Simulation summary

We ran r²SCAN on hexagonal Sn3La5As (P63/mcm) and found that its electric field gradient Vzz at Sn is 10.8 ×10²¹ V/m², its asymmetry parameter of the electric field gradient at Sn is 0.01, its electric field gradient Vzz at As is -2.57 ×10²¹ V/m², its asymmetry parameter of the electric field gradient at As is 0.00, its absolute value of the nuclear quadrupole coupling constant of arsenic is 19.3 MHz and its maximum arsenic nuclear quadrupole resonance (NQR) frequency is 9.67 MHz.
When orthorhombic GdKF4 (Pnma) is calculated with r²SCAN, the electric field gradient Vzz at K is 1.63 ×10²¹ V/m², the asymmetry parameter of the electric field gradient at K is 0.95, the absolute value of the nuclear quadrupole coupling constant of potassium is 2.38 MHz, the maximum potassium nuclear quadrupole resonance (NQR) frequency is 1.36 MHz, the electric field gradient Vzz at Gd is -4.26 ×10²¹ V/m² and the asymmetry parameter of the electric field gradient at Gd is 0.79.
When monoclinic Sn2Nb8Ge (C2/m) is calculated with r²SCAN, the electric field gradient Vzz at Sn is 1.73 ×10²¹ V/m², the asymmetry parameter of the electric field gradient at Sn is 0.40, the electric field gradient Vzz at Ge is -5.43 ×10²¹ V/m², the asymmetry parameter of the electric field gradient at Ge is 0.39, the absolute value of the nuclear quadrupole coupling constant of germanium is 25.7 MHz and the maximum germanium nuclear quadrupole resonance (NQR) frequency is 4.23 MHz.
When RhAu4Zn5 (P4/mmm) is calculated with r²SCAN, the electric field gradient Vzz at Rh is 2.77 ×10²¹ V/m² and the asymmetry parameter of the electric field gradient at Rh is 0.00.
We ran r²SCAN on Na2Rh2NpS6 (C2/m) and found that its electric field gradient Vzz at Na is -0.75 ×10²¹ V/m², its asymmetry parameter of the electric field gradient at Na is 0.37, its absolute value of the nuclear quadrupole coupling constant of sodium is 1.90 MHz, its maximum sodium nuclear quadrupole resonance (NQR) frequency is 0.969 MHz, its electric field gradient Vzz at Rh is -1.05 ×10²¹ V/m² and its asymmetry parameter of the electric field gradient at Rh is 0.56.
When tetragonal Ca2Rb2CsF7 (I4/mmm) is calculated with r²SCAN, the electric field gradient Vzz at Cs is 1.04 ×10²¹ V/m², the asymmetry parameter of the electric field gradient at Cs is 0.00, the absolute value of the nuclear quadrupole coupling constant of cesium is 0.086 MHz, the maximum cesium nuclear quadrupole resonance (NQR) frequency is 0.018 MHz, the electric field gradient Vzz at Rb is -3.49 ×10²¹ V/m² and the asymmetry parameter of the electric field gradient at Rb is 0.00.
When orthorhombic PdRb2Br2Cl2 (Cmmm) is calculated with r2SCAN+rVV10, the electric field gradient Vzz at Rb is 1.63 ×10²¹ V/m², the asymmetry parameter of the electric field gradient at Rb is 0.78, the absolute value of the nuclear quadrupole coupling constant of rubidium is 5.28 MHz, the maximum rubidium nuclear quadrupole resonance (NQR) frequency is 2.89 MHz, the electric field gradient Vzz at Br is 37.8 ×10²¹ V/m² and the asymmetry parameter of the electric field gradient at Br is 0.12.
When monoclinic C8H6MoO3 (P21/c) is calculated with r2SCAN+rVV10, the electric field gradient Vzz at Mo is 2.51 ×10²¹ V/m², the asymmetry parameter of the electric field gradient at Mo is 0.77, the absolute value of the nuclear quadrupole coupling constant of molybdenum is 1.33 MHz and the maximum molybdenum nuclear quadrupole resonance (NQR) frequency is 0.367 MHz.
We ran r2SCAN+U on LiNi2TeO6 (R3) and found that its electric field gradient Vzz at Li is 0.067 ×10²¹ V/m², its asymmetry parameter of the electric field gradient at Li is 0.42, its absolute value of the nuclear quadrupole coupling constant of lithium is 0.065 MHz, its maximum lithium nuclear quadrupole resonance (NQR) frequency is 0.033 MHz, its electric field gradient Vzz at Te is 4.85 ×10²¹ V/m² and its asymmetry parameter of the electric field gradient at Te is 0.12.
We ran r2SCAN+U+rVV10 on RbTlMoBr6 (P-31c) and found that its electric field gradient Vzz at Rb is -1.17 ×10²¹ V/m², its asymmetry parameter of the electric field gradient at Rb is 0.00, its absolute value of the nuclear quadrupole coupling constant of rubidium is 3.79 MHz, its maximum rubidium nuclear quadrupole resonance (NQR) frequency is 1.90 MHz, its electric field gradient Vzz at Tl is 6.54 ×10²¹ V/m² and its asymmetry parameter of the electric field gradient at Tl is 0.00.
We ran r²SCAN on NiIn2 (Fddd) and found that its electric field gradient Vzz at Ni is -2.23 ×10²¹ V/m², its asymmetry parameter of the electric field gradient at Ni is 0.23, its absolute value of the nuclear quadrupole coupling constant of nickel is 8.74 MHz and its maximum nickel nuclear quadrupole resonance (NQR) frequency is 4.41 MHz.
We ran r²SCAN on tetragonal Ni2La2Ca (P4/mbm) and found that its electric field gradient Vzz at Ca is 1.34 ×10²¹ V/m², its asymmetry parameter of the electric field gradient at Ca is 0.00, its absolute value of the nuclear quadrupole coupling constant of calcium is 1.33 MHz, its maximum calcium nuclear quadrupole resonance (NQR) frequency is 0.284 MHz, its electric field gradient Vzz at La is 7.55 ×10²¹ V/m² and its asymmetry parameter of the electric field gradient at La is 0.17.
When monoclinic MoWNb (C2/m) is calculated with r²SCAN, the electric field gradient Vzz at Nb is 1.83 ×10²¹ V/m², the asymmetry parameter of the electric field gradient at Nb is 0.57, the absolute value of the nuclear quadrupole coupling constant of niobium is 14.2 MHz, the maximum niobium nuclear quadrupole resonance (NQR) frequency is 2.30 MHz, the electric field gradient Vzz at W is -4.09 ×10²¹ V/m² and the asymmetry parameter of the electric field gradient at W is 0.66.
When KFeZrS3 (Cmcm) is calculated with r²SCAN, the electric field gradient Vzz at K is -0.99 ×10²¹ V/m², the asymmetry parameter of the electric field gradient at K is 0.70, the absolute value of the nuclear quadrupole coupling constant of potassium is 1.45 MHz, the maximum potassium nuclear quadrupole resonance (NQR) frequency is 0.780 MHz, the electric field gradient Vzz at Fe is 3.71 ×10²¹ V/m² and the asymmetry parameter of the electric field gradient at Fe is 0.21.
We ran r²SCAN on trigonal PaS2O8Cl (P-3m1) and found that its electric field gradient Vzz at Pa is 46.5 ×10²¹ V/m², its asymmetry parameter of the electric field gradient at Pa is 0.00, its electric field gradient Vzz at S is -5.20 ×10²¹ V/m², its asymmetry parameter of the electric field gradient at S is 0.00, its absolute value of the nuclear quadrupole coupling constant of sulfur is 8.73 MHz and its maximum sulfur nuclear quadrupole resonance (NQR) frequency is 4.37 MHz.
When triclinic Fe2Ti3SbP6O24 (P1) is calculated with r2SCAN+U, the electric field gradient Vzz at Sb is -5.64 ×10²¹ V/m², the asymmetry parameter of the electric field gradient at Sb is 0.31, the absolute value of the nuclear quadrupole coupling constant of antimony is 74.0 MHz and the maximum antimony nuclear quadrupole resonance (NQR) frequency is 21.8 MHz.
When trigonal Sn2AuMn (P-3m1) is calculated with r²SCAN, the electric field gradient Vzz at Mn is -3.75 ×10²¹ V/m², the asymmetry parameter of the electric field gradient at Mn is 0.00, the absolute value of the nuclear quadrupole coupling constant of manganese is 29.9 MHz, the maximum manganese nuclear quadrupole resonance (NQR) frequency is 8.98 MHz, the electric field gradient Vzz at Sn is 9.00 ×10²¹ V/m² and the asymmetry parameter of the electric field gradient at Sn is 0.00.
When B4 magnesium selenide is calculated with r2SCAN+rVV10, the electric field gradient Vzz at Mg is 0.096 ×10²¹ V/m², the asymmetry parameter of the electric field gradient at Mg is 0.00, the absolute value of the nuclear quadrupole coupling constant of magnesium is 0.461 MHz, the maximum magnesium nuclear quadrupole resonance (NQR) frequency is 0.138 MHz, the electric field gradient Vzz at Se is -0.146 ×10²¹ V/m² and the asymmetry parameter of the electric field gradient at Se is 0.00.
When rhombohedral MoAg2TlCl6 (R-3) is calculated with r2SCAN+U+rVV10, the electric field gradient Vzz at Tl is -7.18 ×10²¹ V/m², the asymmetry parameter of the electric field gradient at Tl is 0.00, the electric field gradient Vzz at Ag is 2.56 ×10²¹ V/m², the asymmetry parameter of the electric field gradient at Ag is 0.00, the electric field gradient Vzz at Mo is -0.051 ×10²¹ V/m² and the asymmetry parameter of the electric field gradient at Mo is 0.28.
We ran r2SCAN+U on elpasolite FeNaRb2F6 and found that its electric field gradient Vzz at Rb is 0.00 ×10²¹ V/m², its electric field gradient Vzz at Na is 0.00 ×10²¹ V/m², its electric field gradient Vzz at Fe is 0.00 ×10²¹ V/m², its electric field gradient Vzz at F is 6.24 ×10²¹ V/m² and its asymmetry parameter of the electric field gradient at F is 0.00.
When tetragonal Er4Si2O7S3 (I41/amd) is calculated with r²SCAN, the electric field gradient Vzz at Si is 2.78 ×10²¹ V/m² and the asymmetry parameter of the electric field gradient at Si is 0.94.
When rhombohedral Ga4RuCo2Y (R-3m) is calculated with r²SCAN, the electric field gradient Vzz at Y is -0.17 ×10²¹ V/m², the asymmetry parameter of the electric field gradient at Y is 0.11, the electric field gradient Vzz at Co is -0.10 ×10²¹ V/m², the asymmetry parameter of the electric field gradient at Co is 1, the absolute value of the nuclear quadrupole coupling constant of cobalt is 0.970 MHz and the maximum cobalt nuclear quadrupole resonance (NQR) frequency is 0.186 MHz.
When monoclinic GaInBa2N (P21/m) is calculated with r2SCAN+rVV10, the electric field gradient Vzz at In is -17.3 ×10²¹ V/m², the asymmetry parameter of the electric field gradient at In is 0.33, the absolute value of the nuclear quadrupole coupling constant of indium is 323 MHz, the maximum indium nuclear quadrupole resonance (NQR) frequency is 53.4 MHz, the electric field gradient Vzz at Ga is -14.4 ×10²¹ V/m² and the asymmetry parameter of the electric field gradient at Ga is 0.49.
When tetragonal SnNi2Sc2 (P4/mbm) is calculated with r²SCAN, the electric field gradient Vzz at Sc is 3.24 ×10²¹ V/m², the asymmetry parameter of the electric field gradient at Sc is 0.24, the absolute value of the nuclear quadrupole coupling constant of scandium is 17.2 MHz, the maximum scandium nuclear quadrupole resonance (NQR) frequency is 3.67 MHz, the electric field gradient Vzz at Ni is 7.26 ×10²¹ V/m² and the asymmetry parameter of the electric field gradient at Ni is 0.51.
We ran r²SCAN on orthorhombic Ga3PdY (Pnma) and found that its electric field gradient Vzz at Y is 2.99 ×10²¹ V/m², its asymmetry parameter of the electric field gradient at Y is 0.65, its electric field gradient Vzz at Pd is 1.73 ×10²¹ V/m², its asymmetry parameter of the electric field gradient at Pd is 0.88, its absolute value of the nuclear quadrupole coupling constant of palladium is 27.6 MHz and its maximum palladium nuclear quadrupole resonance (NQR) frequency is 7.44 MHz.
When Nb10Ga6N (P-31m) is calculated with r²SCAN, the electric field gradient Vzz at Ga is -6.84 ×10²¹ V/m², the asymmetry parameter of the electric field gradient at Ga is 0.85, the absolute value of the nuclear quadrupole coupling constant of gallium is 28.3 MHz, the maximum gallium nuclear quadrupole resonance (NQR) frequency is 15.7 MHz, the electric field gradient Vzz at N is -0.13 ×10²¹ V/m² and the asymmetry parameter of the electric field gradient at N is 0.00.
We ran r2SCAN+rVV10 on Cs2Ag2SnS4 (P42/mcm) and found that its electric field gradient Vzz at Sn is -1.71 ×10²¹ V/m², its asymmetry parameter of the electric field gradient at Sn is 0.00, its electric field gradient Vzz at S is 10.6 ×10²¹ V/m², its asymmetry parameter of the electric field gradient at S is 0.70, its absolute value of the nuclear quadrupole coupling constant of sulfur is 17.7 MHz and its maximum sulfur nuclear quadrupole resonance (NQR) frequency is 9.56 MHz.
When ZnFeSnF6 (C2) is calculated with r2SCAN+U, the electric field gradient Vzz at Sn is 2.11 ×10²¹ V/m² and the asymmetry parameter of the electric field gradient at Sn is 0.90.
When rhombohedral Ni2Se3 (R-3c) is calculated with r²SCAN, the electric field gradient Vzz at Ni is 0.45 ×10²¹ V/m², the asymmetry parameter of the electric field gradient at Ni is 0.85, the absolute value of the nuclear quadrupole coupling constant of nickel is 1.76 MHz, the maximum nickel nuclear quadrupole resonance (NQR) frequency is 0.977 MHz, the electric field gradient Vzz at Se is -15.7 ×10²¹ V/m² and the asymmetry parameter of the electric field gradient at Se is 0.07.
We ran r²SCAN on tetragonal Ga3IrCo2 (P4/mmm) and found that its electric field gradient Vzz at Co is -1.84 ×10²¹ V/m², its asymmetry parameter of the electric field gradient at Co is 0.00, its absolute value of the nuclear quadrupole coupling constant of cobalt is 18.7 MHz and its maximum cobalt nuclear quadrupole resonance (NQR) frequency is 4.01 MHz.
We ran r2SCAN+U on rhombohedral RuNi2AgO6 (R3) and found that its electric field gradient Vzz at Ag is 0.72 ×10²¹ V/m², its asymmetry parameter of the electric field gradient at Ag is 0.00, its electric field gradient Vzz at Ru is 2.55 ×10²¹ V/m², its asymmetry parameter of the electric field gradient at Ru is 0.00, its absolute value of the nuclear quadrupole coupling constant of ruthenium is 28.4 MHz and its maximum ruthenium nuclear quadrupole resonance (NQR) frequency is 8.51 MHz.
When hexagonal AuRb3Po (P63/m) is calculated with r2SCAN+rVV10, the electric field gradient Vzz at Rb is -2.72 ×10²¹ V/m², the asymmetry parameter of the electric field gradient at Rb is 0.37, the absolute value of the nuclear quadrupole coupling constant of rubidium is 8.77 MHz, the maximum rubidium nuclear quadrupole resonance (NQR) frequency is 4.48 MHz, the electric field gradient Vzz at Po is -11.1 ×10²¹ V/m² and the asymmetry parameter of the electric field gradient at Po is 0.00.